First-principles data

Calculations on YMg2Sn3 (Cmmm) with DFT (r2SCAN) yield a L* value of 83, an a* value of 4, a yellowness (b*) of 0.00 and a metric chroma C*_ab of 4. Calculations on Sc-site Nd in tetragonal Sc2TeO6 (P42/mnm) with r2SCAN with HSE06 band edges (remark: 4f levels left out) yield a transition level ε(1+/0) measured from the VBM of 0.46 eV, a transition level ε(1+/0) measured down from the CBM of 3.89 eV, a transition level ε(0/2-) measured from the VBM of 3.50 eV and a transition level ε(0/2-) measured down from the CBM of 0.84 eV. Calculations on Mn2IrS4 (P4122) with DFT (r2SCAN) yield an rms displacement of Mn along c at 298 K of 0.092 Å, a √⟨u_⊥c²⟩ of Mn at 298 K of 0.092 Å, an rms displacement of Ir along c at 298 K of 0.068 Å, a √⟨u_⊥c²⟩ of Ir at 298 K of 0.070 Å, an rms displacement of S along c at 298 K of 0.086 Å and a √⟨u_⊥c²⟩ of S at 298 K of 0.084 Å. Calculations on NbP (001) on a ZrMo2 (100) substrate with r2SCAN+rVV10 yield a closest atomic contact across the interface of 2.51 Å. Calculations on tetragonal strontium iridium indium germanide (Sr2Ir4InGe3) (P-4m2) with DFT (r2SCAN) yield a hyperbolic bandwidth of 0.00 eV and an average interband ε₂ between 800 and 2500 nm of 35. With DFT (r2SCAN), we obtain for cubic Ca6Ge2ON (Fm-3m) a main component V_zz of the EFG tensor at N of 0.00 ×10²¹ V/m². Calculations on TiFeCo4 (F-43m) with DFT (r2SCAN) yield a net magnetization of 1.38 T and a P(E_F) of -35 %. With hybrid DFT (HSE06), we obtain for orthorhombic ordered In0.5Al0.5F2 (Pmc21) a theoretical band gap E_g of 3.29 eV. Calculations on monoclinic La2O6S (C2/c) with DFT (r2SCAN) yield an energy above the hull (EAH) of 0.0 meV/atom, an E_coh per atom of 6.05 eV atom⁻¹ and a calculated density of 5.44 g/cm^3. When it is measured, the density is 5.56 g/cm³ (directly measured, not X-ray density). With DFT (r2SCAN), we obtain for monoclinic lanthanum aluminum sulfide (La4Al2S) (C2/m) a N(E_F) of 0.76 per eV per atom. Calculations on orthorhombic Au2GeSe3 (Cmc21) (under biaxial strain of +1.5% in the (100) plane, other dimensions fixed) with rev-vdW-DF2 yield an average electron effective mass of 0.34 m_0. With DFT (r2SCAN), we obtain for a (110)-oriented surface of cubic yttrium palladium sulfide (YPd3S4) (Pm-3n) (top layer PdS2, then Pd) a work function Φ of 5.75 eV. With DFT (r2SCAN), we obtain for orthorhombic Sc-Ti-Rh compound Sc2TiRh3 (Cmmm) a volume-normalized absorption cross section of a small nanosphere in water (400–700 nm) of 15 μm²/μm³ and a volume-normalized absorption cross section of a small nanosphere in water (700–1350 nm) of 6.4 μm²/μm³. Calculations on orthorhombic potassium cadmium fluoride (K2CdF4) (Pbam) with hybrid DFT (HSE06) yield a theoretical min. direct gap of 6.37 eV and a bandgap calculated with spin–orbit coupling (SOC) of 6.21 eV. Calculations on trippkeite (CuAs2O4) with DFT (r2SCAN) yield an opposite-spin valence band edge below the VBM of 0.05 eV and a spin splitting between the conduction band edges of 1.58 eV. With r2SCAN with HSE06 band edges, we obtain for Zr on amorphous HfSiO4 (remark: a learned potential made the glass; doubtful) a barrier height Φ_Bp of 4.78 eV.